compound & symmetry & case & theory & remark & result \\
\hline
wurtzite MnTe & - & - & r2SCAN & not the ground state & lowest q = 0 optical phonon frequency ν$_{opt}$ (minus sign if imaginary) 36.08 1/cm \\
Li2LaGaO4 & I-42m & on the lattice of Li2LaAlO4 & HSE06 & - & lowest q = 0 optical phonon frequency ν$_{opt}$ (minus sign if imaginary) 173.6 1/cm \\
NiAl$_{3}$ & C2/m, #12 & -1% uniaxial deformation along [100] & PBEsol & - & lowest q = 0 optical phonon frequency ν$_{opt}$ (minus sign if imaginary) 106.2 1/cm \\
β-NiMn & - & +3% uniaxial deformation along [111] & LDA & - & lowest q = 0 optical phonon frequency ν$_{opt}$ (minus sign if imaginary) 235.0 1/cm \\
SnSi$_{3}$ & P$\bar{3}$m1, #164 & +1.5% uniaxial deformation along [0001] & PBEsol & - & lowest q = 0 optical phonon frequency ν$_{opt}$ (minus sign if imaginary) 46.57 1/cm; mean κ$_{lat}$ (T = 300 K) 40.46 W/m-K; 300 K lattice thermal conductivity (LTC) transverse to the c axis 46.66 W/m-K; κ$_{ph}$ ∥ c at 300 K 28.06 W/m-K; isotopically pure lattice thermal conductivity κ$_{pure}$ at 300 K, averaged over x, y and z 45.07 W/m-K \\
TaPd$_{2}$ & Immm, #71 & -0.75% uniaxial deformation along [001] & r2SCAN & - & lowest q = 0 optical phonon frequency ν$_{opt}$ (minus sign if imaginary) 118.1 1/cm \\
BaZnO$_{2}$ & R$\bar{3}$m, #166 & - & PBEsol & - & lowest q = 0 optical phonon frequency ν$_{opt}$ (minus sign if imaginary) 102.4 1/cm; mean κ$_{lat}$ (T = 300 K) 7.935 W/m-K; 300 K lattice thermal conductivity (LTC) transverse to the c axis 6.802 W/m-K; κ$_{ph}$ ∥ c at 300 K 10.20 W/m-K; isotopically pure lattice thermal conductivity κ$_{pure}$ at 300 K, averaged over x, y and z 7.997 W/m-K \\
PdPtAgZn & I4/mmm & - & SevenNet-0 (machine-learned potential) & - & lowest q = 0 optical phonon frequency ν$_{opt}$ (minus sign if imaginary) 74.40 1/cm \\
MgV$_{2}$Cl$_{6}$ & C2/m, #12 & - & rVV10 & not the ground state & lowest q = 0 optical phonon frequency ν$_{opt}$ (minus sign if imaginary) 78.40 1/cm \\
MgAg$_{2}$SnSe$_{4}$ & I$\bar{4}$2m, #121 & +1% (100) biaxial strain & PBEsol & - & lowest q = 0 optical phonon frequency ν$_{opt}$ (minus sign if imaginary) 30.57 1/cm \\
Co2AlGe2 & P-3m1 & - & r2SCAN & - & lowest q = 0 optical phonon frequency ν$_{opt}$ (minus sign if imaginary) 150.1 1/cm \\
Co$_{8}$N & Fm$\bar{3}$m, #225 & [001]–[110] shear strain: +1.5% & SevenNet-0 (machine-learned potential) & - & lowest q = 0 optical phonon frequency ν$_{opt}$ (minus sign if imaginary) 116.2 1/cm \\
antiperovskite Co$_{4}$N & - & - & PBEsol & - & lowest q = 0 optical phonon frequency ν$_{opt}$ (minus sign if imaginary) 107.2 1/cm \\
Cu$_{2}$CdGeS$_{3}$Se & Cm, #8 & - & PBEsol & - & lowest q = 0 optical phonon frequency ν$_{opt}$ (minus sign if imaginary) 54.19 1/cm \\
Cd$_{3}$In$_{2}$GaP$_{3}$Se$_{3}$ & Cm, #8 & - & PBEsol & - & lowest q = 0 optical phonon frequency ν$_{opt}$ (minus sign if imaginary) 43.30 1/cm \\
K$_{2}$SrMgBi$_{2}$ & P$\bar{4}$m2, #115 & - & AM05 & - & lowest q = 0 optical phonon frequency ν$_{opt}$ (minus sign if imaginary) 45.03 1/cm \\
Ti$_{6}$CN$_{5}$ & P$\bar{3}$m1, #164 & - & PET-OMat-S (machine-learned potential) & - & lowest q = 0 optical phonon frequency ν$_{opt}$ (minus sign if imaginary) 115.8 1/cm \\
MnFe7 & Fm-3m & - & MEAM (force field) & - & lowest q = 0 optical phonon frequency ν$_{opt}$ (minus sign if imaginary) 97.96 1/cm \\
Sn$_{5}$Se$_{4}$Te & R$\bar{3}$m, #166 & lattice fixed to that of Pb$_{5}$Se$_{4}$Te & PET-MAD-S 1.6 (machine-learned potential) & - & lowest q = 0 optical phonon frequency ν$_{opt}$ (minus sign if imaginary) -69.86 1/cm \\
Cu$_{3}$AsS$_{4}$ & P$\bar{4}$3m, #215 & +1.6% (001) biaxial strain & r2SCAN & - & lowest q = 0 optical phonon frequency ν$_{opt}$ (minus sign if imaginary) 78.98 1/cm \\
Na$_{3}$Sr$_{3}$AsSb$_{2}$ & P$\bar{6}$2m, #189 & lattice fixed to that of Na$_{3}$Ba$_{3}$AsSb$_{2}$ & rVV10 & - & lowest q = 0 optical phonon frequency ν$_{opt}$ (minus sign if imaginary) 62.37 1/cm \\
BaB$_{2}$ZrO$_{6}$ & R$\bar{3}$, #148 & - & PBEsol & - & lowest q = 0 optical phonon frequency ν$_{opt}$ (minus sign if imaginary) 72.16 1/cm \\
TaRuCu & I4mm, #107 & - & PET-MAD-S 1.6 (machine-learned potential) & - & lowest q = 0 optical phonon frequency ν$_{opt}$ (minus sign if imaginary) 159.9 1/cm \\
CuPbBi & F-43m & at 3 GPa & SG4 & - & lowest q = 0 optical phonon frequency ν$_{opt}$ (minus sign if imaginary) 84.93 1/cm \\